Simulation summary

[r2SCAN] TiTa6Sn (space group Amm2): sizes of spin moments (with spin-orbit coupling, Ti) = 0.14 μB, net spin moment (with spin-orbit coupling) = 0.36 μB per formula unit
[r2SCAN] YAu2Sn (space group Fm-3m): nearest neighbours (Au–Sn) = 3.03 Å, nearest neighbours (Y–Au) = 3.03 Å
[r²SCAN+rVV10 shifted to the HSE06 gap] IrI2Cl (space group C2/m): refractive index at 589 nm (at 40° from c) = 2.46, refractive index at 589 nm (along b) = 2.70, refractive index at 589 nm (at 22° from a) = 2.95
[r2SCAN] α-titanium aluminum carbide 312: nearest neighbours (Ti–C) = 2.07 Å, nearest neighbours (Ti–Al) = 2.90 Å
[r²SCAN+rVV10 with HSE06 band edges] CuAlO2(01-12) (R-3m)/CuInO2(11-20) (R-3m) heterointerface: valence offset (film less substrate) = -0.0120 eV, conduction offset (film less substrate) = 1.80 eV
[r2SCAN] Fe3GaN (space group R-3m): net magnetic moment = 0.00 μB/atom
[r²SCANh, of the electrons alone, at long wavelengths] CaBiTaO5 (space group P21): refractive index = 2.121, birefringence = 0.113
[HSE06] C7H4S3 (space group C2/c): calculated band gap = 2.41 eV
[r²SCAN with spin–orbit coupling] BiTeSe3 (space group P21/m), p-type conduction (remark: The undoped crystal's own electrons and holes change the coefficient by 10 μV/K or more up to 10²¹ per cm³ at 300 K, up to 10²¹ at 600 K and up to 10²¹ at 900 K, and the second set's often at heavier doping and lower temperature too. Those values, of which some even have their sign reversed, hang on the overlap, and on giving electrons and holes the same relaxation time. r2SCAN can close a real gap. HSE06 gives these bands no gap): highest power factor over relaxation time (300 K) = 0.20 ×10¹⁰ W/(m K² s), highest power factor over relaxation time (600 K) = 0.00049 ×10¹⁰ W/(m K² s)
[HSE06 with spin–orbit coupling] AgInGeSe4 (space group I-4), electrons: Seebeck coefficient at 900 K (doping 1e+18 per cm³) = -409 μV/K, Seebeck coefficient at 900 K (doping 1e+19 per cm³) = -220 μV/K, Seebeck coefficient at 900 K (doping 1e+20 per cm³) = -84 μV/K
[rSCAN] AlNb2Mo (space group Fm-3m) (remark: doubtful: it includes the strain energy of another functional's geometry): energy relative to the Immm structure = 44.45 meV/atom
[r2SCAN] Ni8Al2Sb (space group C2/m): reflectance (450 nm) = 47 %, reflectance (550 nm) = 57 %, reflectance (633 nm) = 61 %, reflectance (650 nm) = 61 %